First-principles data

Task: estimate the r2SCAN result for Be2ZnF6 (C222).
Answer: unit cell volume (18 atoms) 267.4 Å³

Task: estimate the r²SCAN+SOC result for Nb10Si7 (P-31m).
Answer: unit cell volume 271.6 Å³ and number of atoms in the cell 17

Task: estimate the PBEsol result for zeta-phase Ta4C3.
Answer: unit cell volume (hexagonal axes, 21 atoms) 254.5 Å³

Task: estimate the PBE result for ordered K0.5Li0.5NbO3 (R3m).
Answer: unit cell volume (hexagonal axes) 513.3 Å³ and number of atoms in the cell 30

Task: estimate the rev-vdW-DF2 result for KNa2Mg2H7 (I4/mmm).
Answer: unit cell volume 302.6 Å³, number of atoms in the cell 24 and volume per atom 12.61 Å³

Q: What does HSE06 give for Mo4Cu3 (Fmmm)?
A: The unit cell volume (Z = 4) is 389.9 Å³.

Task: estimate the OFR2 result for CdSe2 (Fm-3m).
Answer: unit cell volume 288.5 Å³, number of formula units Z 4 and volume per atom 24.05 Å³

Q: What does rMS-RPBEl give for CaGaPb (P63/mmc)?
A: The unit cell volume is 328.4 Å³, the number of formula units Z is 4 and the volume per atom is 27.37 Å³.

Q: What does PBEsol give for Ti7Co (Im-3m)?
A: The unit cell volume (Z = 2) is 245.4 Å³.

Task: estimate the r2SCAN result for NdNi2Si (Cmcm).
Answer: unit cell volume 265.0 Å³ and number of formula units Z 4

Task: estimate the r²SCAN+U result for K4U3TiO12 (I4/mmm).
Answer: unit cell volume (40 atoms) 592.8 Å³

Task: estimate the PBEsol result for HfPtNiGa (F-43m).
Answer: unit cell volume 240.7 Å³, number of formula units Z 4 and volume per atom 15.05 Å³

Q: What does PET-OMAD-S (machine-learned potential) give for Pt (Cmcm)?
A: The unit cell volume is 60.42 Å³ and the number of atoms in the cell is 4.

Q: What does r2SCAN give for Co10GaB3 (Fm-3m)?
A: The unit cell volume (Z = 8) is 1111 Å³.

Q: What does LDA give for VPtS3Se (P3m1)?
A: The unit cell volume (6 atoms) is 104.6 Å³ and the volume per atom is 17.43 Å³.

Q: What does r2SCAN give for TlTi3S6 (P-3m1)?
A: The unit cell volume (Z = 1) is 205.4 Å³.